compound; space group; theory; result
Al6CoRh; #187; DFT-PBE; "volume of the conventional unit cell 118.6 Å³; number of atoms in the cell 8"
S2Se2SnZr; #164; BEEF-vdW; "volume of the conventional unit cell 160.2 Å³; number of atoms in the cell 6; volume per atom 26.70 Å³"
CuNi4; #87; DFT-r2SCAN; volume of the conventional unit cell (Z = 2) 106.8 Å³
F6KLaPb; #143; SevenNet-0 (machine-learned potential); unit-cell volume (9 atoms) 145.6 Å³
GaInS2; #187; PBE+D3; "unit cell volume 195.8 Å³; number of formula units Z 2"
N3Sc2Y; #164; PET-OMat-S (machine-learned potential); "cell volume V 75.48 Å³; number of formula units Z 1"
InAl3Sb4; R3m; DFT (LDA); unit cell volume (hexagonal axes, 24 atoms) 712.2 Å³
SrRu2P2; Fmmm; DFT-r2SCAN; volume of the unit cell (Z = 4) 368.1 Å³